Simulation summary

## Pd5Pt5Au2 (P-1)
r2SCAN results
number of 4d electrons per palladium atom in filled states: 9.3
mean energy of the filled palladium 4d states measured from the Fermi level: -2.58 eV
number of 5d electrons per platinum atom in filled states: 9.0
mean energy of the filled platinum 5d states measured from the Fermi level: -2.92 eV
number of 5d electrons per gold atom in filled states: 9.7
mean energy of the filled gold 5d states measured from the Fermi level: -4.27 eV

## Rb4KH5 (Immm)
r2SCAN+rVV10 results
ΔE(VB1–VB2): 0.02 eV

## amorphous 67.1SiO2–22La2O3–11MgO (mol%)
r2SCAN+rVV10 results
remark: a learned potential made the glass; this method failed its lab check; its conductivities tend to be low
harmonic (Allen-Feldman) thermal conductivity at 100 K: 0.358 W/(m·K)
harmonic (Allen-Feldman) thermal conductivity at 150 K: 0.474 W/(m·K)
harmonic (Allen-Feldman) thermal conductivity at 200 K: 0.552 W/(m·K)
harmonic (Allen-Feldman) thermal conductivity at 250 K: 0.608 W/(m·K)
harmonic (Allen-Feldman) thermal conductivity at 400 K: 0.703 W/(m·K)
harmonic (Allen-Feldman) thermal conductivity at 500 K: 0.736 W/(m·K)

## Y5Si2Bi2 (Cmce)
r2SCAN+rVV10 results
Drude plasma frequency: 1.86 eV
RMS Fermi velocity: 2.50 ×10⁵ m/s
ρλ: 38.7 ×10⁻¹⁶ Ω m²
minimum unscreened plasma frequency: 1.20 eV
largest principal plasma frequency: 2.17 eV
best-axis ρλ: 31.4 ×10⁻¹⁶ Ω m²

## Mg2ScNbO6 (R3), valence-band holes
HSE06+SOC results
Seebeck coefficient (1e+18 cm⁻³ doping, 900 K): 850 μV/K
Seebeck coefficient (1e+19 cm⁻³ doping, 900 K): 652 μV/K
Seebeck coefficient (1e+20 cm⁻³ doping, 900 K): 454 μV/K
Seebeck coefficient (1e+21 cm⁻³ doping, 900 K): 260 μV/K

## Ta3Cr8Ga (P3m1), neutral V_Cr center (site 1 of 4), 36-atom cell, chemical potentials of the pure elements
r2SCAN-L results
remark: doubtful: it includes the strain energy of another functional's geometry
E_form: 2.91 eV

## PdSn (P63/mmc)
r2SCAN results
Fermi-level DOS projected onto Pd 4d orbitals (per eV per Pd atom): 0.28
Fermi-level DOS projected onto Sn 5s orbitals (per eV per Sn atom): 0.067
Fermi-level DOS projected onto Sn 5p orbitals (per eV per Sn atom): 0.50

## Ta2MoO6 (P-31m)
r2SCAN+U results
magnetic moment: 0.00 μB per atom

## BaHgGa2Br8 (R-3)
r2SCAN+rVV10 results
E above hull: 75 meV per atom
E_coh per atom: 2.94 eV per atom
calculated density: 4.50 g/cm3
formation energy E_f calculated with spin–orbit coupling (SOC): -1.187 eV per atom

## a-B47N46C7 (3.114 g/cm3)
r2SCAN+rVV10 results
remark: a learned potential made the glass; the glass is under strong stress
κ_min (Cahill-Pohl, 300 K): 1.9 W/(m·K)
high-temperature limit of the Cahill-Pohl minimum thermal conductivity: 4.8 W/(m·K)
P-wave velocity V_P: 13.8 km s⁻¹
shear wave velocity: 8.38 km s⁻¹

## Zn3Al2SeS5 (R3), mobile electrons
HSE06+SOC results
Seebeck coefficient (1e+18 cm⁻³ doping, 300 K): -305 μV/K
Seebeck coefficient (1e+19 cm⁻³ doping, 300 K): -129 μV/K
Seebeck coefficient (1e+20 cm⁻³ doping, 300 K): -36 μV/K

## Bi4As2Se3S (Cm)
r2SCAN results
frequency of the lowest Γ-point optical mode (negative values denote imaginary frequencies): 30.32 cm^-1

## Sr2ZnSbP (Cmc2_1)
r2SCAN+rVV10 and r2SCAN results
average LO phonon energy: 24 meV

## BaLa2Mn2O7 (I4/mmm)
r2SCAN+U results
average net Bader charge per Ba atom: 1.57 e
average net Bader charge per La atom: 2.11 e
average net Bader charge per Mn atom: 1.77 e
average net Bader charge per O atom: -1.33 e

## Zr2Mn5AlB2 (P4/mbm)
r2SCAN results
Drude plasma frequency: 2.70 eV
RMS Fermi velocity: 2.59 ×10⁵ m/s
ρλ: 22.5 ×10⁻¹⁶ Ω m²
minimum unscreened plasma frequency: 1.66 eV
largest principal plasma frequency: 4.03 eV
best-axis ρλ: 11.6 ×10⁻¹⁶ Ω m²

## pyrochlore Lu2Sn2O7, V_Sn center
r2SCAN with HSE06 band edges results
N_unpaired (q = +4): 2
N_unpaired (q = +3): 1
N_unpaired (q = +2): 0.00
N_unpaired (q = +1): 1
N_unpaired (q = 0): 0.00
N_unpaired (q = -1): 1